Q: What does PBEsol with the coupling to phonons give for the Y-Ag-Al compound Y3Ag2Al7 (R-3m, No. 166)?
A: The Sommerfeld coefficient is 13.08 mJ/(mol K²).

Q: What does PBEsol with the coupling to phonons give for the Pa-Ga compound PaGa3 (Pm-3m, No. 221)?
A: The Sommerfeld coefficient is 15.47 mJ/(mol K²).

Q: What does PBEsol with the coupling to phonons give for the Li-Sr compound Li5Sr (P6/mmm, No. 191)?
A: The Sommerfeld coefficient is 12.09 mJ/(mol K²).

Q: What does PBEsol with the coupling to phonons give for Ti4CN3 (Pm-3m, No. 221)?
A: The Sommerfeld coefficient is 10.20 mJ/(mol K²).

Task: estimate the PBEsol with the coupling to phonons result for SrCd2Ge2 (I4/mmm).
Answer: Sommerfeld coefficient 10.13 mJ/(mol K²)

Task: estimate the PBEsol with the coupling to phonons result for the Ru-Pt-In-Sn compound RuPtIn2Sn2 (R-3m, No. 166).
Answer: Sommerfeld coefficient 14.40 mJ/(mol K²)

Q: What does PBEsol with the coupling to phonons give for Zr3TcOs2 (P-3m1)?
A: The Sommerfeld coefficient is 5.23 mJ/(mol K²).

Task: estimate the PBEsol with the coupling to phonons result for the Sc-Be-Zn compound Sc2BeZn (Fm-3m, No. 225).
Answer: Sommerfeld coefficient 11.73 mJ/(mol K²)

Q: What does PBEsol with the coupling to phonons give for platinum cadmium antimonide (Pt5CdSb) (P4/mmm, No. 123)?
A: The Sommerfeld coefficient is 8.75 mJ/(mol K²).

Q: What does PBEsol with the coupling to phonons give for Mo2ReTc (P42/mmc)?
A: The Sommerfeld coefficient is 22.45 mJ/(mol K²).

Task: estimate the PBEsol with the coupling to phonons result for CeCo2B2C (I4/mmm, No. 139).
Answer: Sommerfeld coefficient 7.77 mJ/(mol K²)

Q: What does PBEsol with the coupling to phonons give for the Li-Ti-Al compound LiTiAl6 (Fm-3m, No. 225)?
A: The Sommerfeld coefficient is 6.68 mJ/(mol K²).

Q: What does PBEsol with the coupling to phonons give for thorium beryllium gallium boride (ThBeGa2B) (I4mm, No. 107)?
A: The Sommerfeld coefficient is 5.98 mJ/(mol K²).

Task: estimate the PBEsol with the coupling to phonons result for lithium zinc silicide (LiZnSi) (F-43m, No. 216).
Answer: Sommerfeld coefficient 3.90 mJ/(mol K²)

Task: estimate the PBEsol with the coupling to phonons result for La2AsI2 (P-3m1, No. 164).
Answer: Sommerfeld coefficient 5.04 mJ/(mol K²)

Q: What does PBEsol with the coupling to phonons give for titanium niobium hydride (Ti2NbH2) (I4/mmm, No. 139)?
A: The Sommerfeld coefficient is 21.90 mJ/(mol K²).